First-principles data

[PET-OMat-S (machine-learned potential)] calcium telluride (CaTe) (P63/mmc): cell volume V (Z = 2) = 132.8 Å³
[DFT-HSE06] beryllium phosphide (BeP2) (I-42d): unit cell volume (Z = 4) = 169.4 Å³
[r²SCAN+D3(BJ)] C2H5O3Re (P21/c): cell volume (Z = 4) = 466.7 Å³
[DFT-HSE06] CuNO3 (R-3c): unit cell volume (hexagonal axes, Z = 6) = 323.9 Å³, volume per atom = 10.80 Å³
[PET-OMAD-S (machine-learned potential)] niobium phosphide (NbP) (P-6m2): conventional cell volume = 31.07 Å³, number of formula units Z = 1
[MACE-MPA-0 (machine-learned potential)] Ca2FeO6Sb (P21/m) (remark: not the ground state): volume of the conventional unit cell = 242.5 Å³, number of atoms in the cell = 20
[DFT-r2SCAN] BeCuKSSe3Ti (Ama2): volume of the conventional unit cell (32 atoms) = 775.4 Å³
[r²SCAN+D4] Cl2H6OS (Pm): unit cell volume (Z = 1) = 127.5 Å³